Calculated properties

intermetallic Ba3Mg2Sn9 (space group Immm) | r2SCAN meta-GGA | formation energy relative to the convex hull 103 meV/atom | cohesion energy 3.18 eV per atom | N(EF) 0.33 per eV per atom | bare Sommerfeld coefficient 10.9 mJ/(mol K²) | mass density 5.77 g/cm3 | formation energy per atom including spin-orbit coupling -0.403 eV per atom
YOs2Si2 (yttrium osmium silicide) (space group I4/mmm) | DFT (PBEsol) | average linear CTE at 300 K 6.106 ppm/K | Grüneisen coefficient at a temperature of 300 K 1.491 | constant-pressure heat capacity (Cp) at 300 K 112.90 J/(mol K) | entropy at 298.15 K 141.60 J/(mol K)
CsSmCdSe3 (space group Cmcm) | r²SCAN+rVV10 | vib. entropy (50 K) 51.0 J/(mol K) | vib. entropy (100 K) 119.4 J/(mol K) | vib. entropy (200 K) 210.6 J/(mol K) | vib. entropy (298 K) 267.6 J/(mol K) | vib. entropy (600 K) 370.8 J/(mol K) | vib. entropy (1000 K) 447.0 J/(mol K)
Ag2HgSiSe3S (space group Cm) | r²SCAN+rVV10 | heat capacity at constant volume (50 K) 86.4 J/(mol K) | heat capacity at constant volume (100 K) 135.2 J/(mol K) | heat capacity at constant volume (200 K) 172.8 J/(mol K) | heat capacity at constant volume (298 K) 185.6 J/(mol K) | heat capacity at constant volume (600 K) 196.0 J/(mol K) | heat capacity at constant volume (1000 K) 198.4 J/(mol K)
intermetallic PtPd2Cu6 (space group C2/m) | PBEsol+DMFT | Sommerfeld parameter γ 6.516 mJ/(mol K²)
Li3BP2O8 (space group P-1) | r2SCAN meta-GGA | heat capacity at constant volume (50 K) 20 J/(mol K) | heat capacity at constant volume (100 K) 67 J/(mol K) | heat capacity at constant volume (200 K) 154 J/(mol K) | heat capacity at constant volume (298 K) 211 J/(mol K) | heat capacity at constant volume (600 K) 294 J/(mol K) | heat capacity at constant volume (1000 K) 326 J/(mol K)
MoZrS2Te2 (space group P-6m2) | PBEsol+DMFT | Sommerfeld parameter γ 10.428 mJ/(mol K²)
Ba2TiPtO6 (barium titanium platinum oxide) (space group Fm-3m) | DFT (PBEsol) | min. optical phonon freq. at Γ (imag. as negative) 127.3 cm-1 | average linear CTE at 300 K 8.786 ppm/K | Grüneisen coefficient at a temperature of 300 K 1.806 | constant-pressure heat capacity (Cp) at 300 K 205.1 J/(mol K) | entropy at 298.15 K 221.0 J/(mol K) | linear birefringence (e-ray index minus o-ray index) 0.000
intermetallic MnCoZn2 (space group Immm) | r²SCAN, quasi-harmonic to first order, at constant pressure, with the electrons' part, if any | CP (r²SCAN, T = 300 K) 96.4 J/(mol K)
dehydroxylated pyrophyllite (Al2Si4O11) (space group P-1) | r²SCAN+rVV10 | vib. entropy (50 K) 12 J/(mol K) | vib. entropy (100 K) 46 J/(mol K) | vib. entropy (200 K) 136 J/(mol K) | vib. entropy (298 K) 223 J/(mol K) | vib. entropy (600 K) 439 J/(mol K) | vib. entropy (1000 K) 632 J/(mol K)
CoRh3Si8 (cobalt rhodium silicide) (space group Pm-3m) | r2SCAN meta-GGA | average linear CTE at 300 K 8.096 ppm/K | Grüneisen coefficient at a temperature of 300 K 1.649 | constant-pressure heat capacity (Cp) at 300 K 266.3 J/(mol K) | entropy at 298.15 K 293.8 J/(mol K)
intermetallic Y2MgPt3Ga4 (space group P-4m2) | r2SCAN meta-GGA | formation energy relative to the convex hull 70 meV/atom | cohesion energy 4.77 eV per atom | N(EF) 0.50 per eV per atom | bare Sommerfeld coefficient 11.9 mJ/(mol K²) | mass density 9.44 g/cm3 | formation energy per atom including spin-orbit coupling -0.921 eV per atom